Simulation summary

## YScPd (space group Pnma)
DFT-r2SCAN results
permittivity at 633 nm (ε1): -2.6
permittivity at 633 nm (ε2): 15

## calcium metatantalate (CaTa2O6) (space group P4/mmm)
revTPSS results
remark: doubtful
hole mass (harmonic mean over directions): 1.465 m_e

## LaMg3Pt (space group P2_1/m)
DFT-r2SCAN results
unscreened plasma energy of free electrons: 3.51 eV
least unscreened plasma energy over polarisations: 2.89 eV
lowest plasmon: 9.91 eV
plasmonic quality −ε1/ε2 at 633 nm: 0.64
sunlight absorbed by an opaque piece: 34 %
daylight through a 10 nm film: 28 %

## dilithium 4,4'-biphenyldicarboxylate (C14H8Li2O4), conduction electrons
r2SCAN + SOC results
highest power factor over relaxation time (300 K): 9.9 ×10¹⁰ W/(m K² s)
highest power factor over relaxation time (600 K): 14 ×10¹⁰ W/(m K² s)
highest power factor over relaxation time (900 K): 14 ×10¹⁰ W/(m K² s)

## ordered In1.5Al1.5NAs2 (space group P3m1)
MACE-MPA-0 (machine-learned potential) results
lowest optical phonon at the zone centre (negative if imaginary): 25.70 cm⁻¹

## TlRuH2Cl8 (space group P-1)
r2SCAN+rVV10 results
electron density of states mass: 8.5 m_e
effective density of conduction states at 300 K: 6.2e+20 per cm³
distance to the next conduction band of its spin: 0.33 eV
hole mass: 30 m_e
hole density of states mass: 15 m_e
effective density of valence states at 300 K: 1.4e+21 per cm³

## CrMnIr2 (space group P4/mmm)
DFT-r2SCAN results
field gradient Vzz (Cr): -1.14 ×10²¹ V/m²
field gradient's asymmetry (Cr): 0.00
quadrupole coupling size (Cr): 4.12 MHz
highest NQR line (Cr): 2.06 MHz
field gradient's asymmetry (Mn): 0.00

## Nb2AlSb3 (space group P-4m2)
DFT-r2SCAN results
quadrupole coupling size (Al): 11.5 MHz
highest NQR line (Al): 3.45 MHz

## hexagonal tricobalt nitride, (0001) slab, N-terminated, with 3 Co beneath and, on the other side, terminated by 3 Co, with N beneath
DFT-r2SCAN results
mean surface energy: 1.89 J/m²
mean tensile surface stress averaged over directions: 2.0 N/m

## Ba3GeO (space group Imma)
DFT-PBEsol results
lowest optical phonon at the zone centre (negative if imaginary): 14.80 cm⁻¹

## V2Ir3Al (space group P4/mmm)
DFT-r2SCAN results
mean Bader charge (V): 1.26 e
mean Bader charge (Ir): -1.58 e
mean Bader charge (Al): 2.24 e

## Y2MgRh3Ge4 (space group P-4m2)
DFT-r2SCAN results
interband ε2 (3 eV): 9.5
interband ε2 (5 eV): 7.9

## 1L-SnS2/Mo (111)
r2SCAN+rVV10 with HSE06 band edges results
remark: the sheet didn't stay whole; this method failed a lab check: a barrier's change between two contacts, against spectra
electron barrier: 0.922 eV
hole barrier: 1.54 eV

## Pt4NiCu3 (space group P4/mmm), -1.5% uniaxial strain along [100]
DFT-HSE06 results
calculated band gap: 0.00 eV

## BaCoOsO6 (space group P312)
r2SCAN+U results
mean electron effective mass: 5.00 electron masses

## TiNbSi4 (space group C2/m), -1.5% biaxial strain in the (001) plane
MACE-MPA-0 (machine-learned potential) results
energy relative to the unstrained cell: 5.066 meV/atom
mean in-plane stress, positive in tension: -3.719 GPa